compound; space group; case; method; remark; result
ordered In0.5Al0.5As; R3m, #160; Al_{i}; DFT-HSE06; further charges may be stable; "(3+/2+) level relative to the valence band maximum 0.79 eV; (3+/2+) level's depth below the conduction band minimum 0.59 eV; (2+/1+) level relative to the valence band maximum 1.09 eV; (2+/1+) level's depth below the conduction band minimum 0.30 eV; (1+/0) level relative to the valence band maximum 1.38 eV; (1+/0) level's depth below the conduction band minimum 0.00 eV"
cadmium(II) selenide; P63mc, #186; Va_{Cd}, 2b site (1/3, 2/3, 0.25); DFT-HSE06; further charges may be stable; "(2+/0) level relative to the valence band maximum 0.47 eV; (2+/0) level's depth below the conduction band minimum 1.08 eV; (0/2-) level relative to the valence band maximum 0.83 eV; (0/2-) level's depth below the conduction band minimum 0.72 eV"
CuBeGaSe3; Cm, #8; Va_{Ga}; r²SCAN with HSE06 band edges; further charges may be stable; "(2-/3-) level relative to the valence band maximum 1.24 eV; (2-/3-) level's depth below the conduction band minimum 0.55 eV"
CaGa2As2; R-3m, #166; H_{i}; r²SCAN with HSE06 band edges; -; "(0/1-) level relative to the valence band maximum 0.01 eV; (0/1-) level's depth below the conduction band minimum 0.39 eV"
yttrium metaborate; Ibam, #72; Cl_{O}, 8j, frac. coords. 0.07 0.16 0; DFT-HSE06; -; "(1+/1-) level relative to the valence band maximum 4.84 eV; (1+/1-) level's depth below the conduction band minimum 2.09 eV"
sodium metathioborate; R-3c, #167; B_{S}, Wyckoff 18e, x = 0.88, y = 0, z = 0.25; DFT-HSE06; -; "(1-/2-) level relative to the valence band maximum 3.38 eV; (1-/2-) level's depth below the conduction band minimum 0.12 eV"
a-O-La-Hf (18.2 at.% La and 18.2 at.% Hf, balance O); -; Ag_{i}, avg. over sites; DFT-HSE06; "this method failed its lab check; a learned potential made the glass"; "(0/1-) level relative to the valence band maximum 3.55 eV; (0/1-) level's depth below the conduction band minimum 1.78 eV; (1+/1-) level relative to the valence band maximum 3.86 eV; (1+/1-) level's depth below the conduction band minimum 1.47 eV"
corundum-type Mg4Ta2O9; -; Ta_{i}; DD-RSH-CAM; -; "(1+/0) level relative to the valence band maximum 6.12 eV; (1+/0) level's depth below the conduction band minimum 1.75 eV; (0/1-) level relative to the valence band maximum 6.46 eV; (0/1-) level's depth below the conduction band minimum 1.41 eV"
tellurium(IV) oxide; Fdd2, #43; C_{O}; DFT-HSE06; -; "(4+/3+) level relative to the valence band maximum 1.65 eV; (4+/3+) level's depth below the conduction band minimum 2.75 eV; (0/2-) level relative to the valence band maximum 2.80 eV; (0/2-) level's depth below the conduction band minimum 1.60 eV"
TiSi2O6; C2/c, #15; F_{O}, Wyckoff position 8f (0.14, 0.24, 0.22); r²SCAN with HSE06 band edges; further charges may be stable; "(1+/0) level relative to the valence band maximum 3.97 eV; (1+/0) level's depth below the conduction band minimum 1.24 eV"
Bi3GaS6; Cmc21, #36; S_{Ga}; r²SCAN+rVV10 with HSE06 band edges; -; "(3+/1+) level relative to the valence band maximum 0.97 eV; (3+/1+) level's depth below the conduction band minimum 1.17 eV; (1+/1-) level relative to the valence band maximum 1.09 eV; (1+/1-) level's depth below the conduction band minimum 1.05 eV"
P4ON6; Pnnm, #58; C_{O}; r²SCAN with HSE06 band edges; -; "(0/1-) level relative to the valence band maximum 2.79 eV; (0/1-) level's depth below the conduction band minimum 3.22 eV; (1-/2-) level relative to the valence band maximum 4.02 eV; (1-/2-) level's depth below the conduction band minimum 2.00 eV"
CaMgGe2O6; C2/c, #15; Va_{Ge}; r²SCAN with HSE06 band edges; -; "(1-/2-) level relative to the valence band maximum 3.31 eV; (1-/2-) level's depth below the conduction band minimum 1.86 eV; (2-/3-) level relative to the valence band maximum 3.38 eV; (2-/3-) level's depth below the conduction band minimum 1.79 eV; (3-/4-) level relative to the valence band maximum 3.56 eV; (3-/4-) level's depth below the conduction band minimum 1.61 eV"
alpha-quartz-type GaAsO4; P3121; As on Ga's site; DD-RSH-CAM; further charges may be stable; "(2+/0) level relative to the valence band maximum 4.58 eV; (2+/0) level's depth below the conduction band minimum 3.37 eV"
double perovskite barium magnesium tungstate; -; Co_{Mg}; r²SCAN with HSE06 band edges; further charges may be stable; (0/1-) level relative to the valence band maximum 3.42 eV
rutile stannic oxide; P42/mnm, #136; Nb_{Sn}-Va_{O} associate; DFT-r2SCAN; at or just beyond a band edge in HSE06; (1+/0) level relative to the valence band maximum 2.36 eV
Ga3AlSb4; P-43m; interstitial H; r²SCAN+rVV10 with HSE06 band edges; -; "(1+/1-) level relative to the valence band maximum 0.40 eV; (1+/1-) level's depth below the conduction band minimum 0.66 eV"
SrMoO4; P21/c; interstitial H; DFT-HSE06; -; "(1+/0) level relative to the valence band maximum 4.26 eV; (1+/0) level's depth below the conduction band minimum 1.48 eV; (0/1-) level relative to the valence band maximum 4.96 eV; (0/1-) level's depth below the conduction band minimum 0.78 eV"
BaP10; Cmc21, #36; Va_{Ba}; DFT-HSE06; further charges may be stable; "(1-/2-) level relative to the valence band maximum 0.59 eV; (1-/2-) level's depth below the conduction band minimum 1.36 eV"
orthorhombic bismuth triselenide; Pnma, #62; Se_{i}; r²SCAN+rVV10 with HSE06 band edges; further charges may be stable; "(4+/2+) level relative to the valence band maximum 0.21 eV; (4+/2+) level's depth below the conduction band minimum 1.32 eV; (2+/0) level relative to the valence band maximum 0.66 eV; (2+/0) level's depth below the conduction band minimum 0.87 eV; (0/2-) level relative to the valence band maximum 1.26 eV; (0/2-) level's depth below the conduction band minimum 0.27 eV"
a-SiN (atomic ratio Si:N = 42.9:57.1); -; Pb_{Si}, avg. over sites; DFT-HSE06; "this method failed its lab check in oxides; a learned potential made the glass"; "(0/1-) level relative to the valence band maximum 2.02 eV; (0/1-) level's depth below the conduction band minimum 2.19 eV; (1-/2-) level relative to the valence band maximum 1.72 eV; (1-/2-) level's depth below the conduction band minimum 2.49 eV; (0/2-) level relative to the valence band maximum 1.87 eV; (0/2-) level's depth below the conduction band minimum 2.34 eV"
monoclinic HfO2; P21/c; Mg on Hf's site next to Sc on Hf's site; DFT-r2SCAN; the host may rearrange around Mg_Hf–Sc_Hf(+1); (1+/0) level relative to the valence band maximum -0.15 eV
antimony thiophosphate; P-1, #2; Sb_{i}; DD-RSH-CAM; further charges may be stable; "(3+/0) level relative to the valence band maximum 1.71 eV; (3+/0) level's depth below the conduction band minimum 1.51 eV; (0/1-) level relative to the valence band maximum 1.82 eV; (0/1-) level's depth below the conduction band minimum 1.39 eV"
bismuth diselenide; C2/m, #12; Sb_{Se}, crystallographic site 4i, (x, y, z) = (0.42, 0, 0.04); r²SCAN+rVV10 with HSE06 band edges; further charges may be stable; "(1+/1-) level relative to the valence band maximum 0.60 eV; (1+/1-) level's depth below the conduction band minimum 0.19 eV"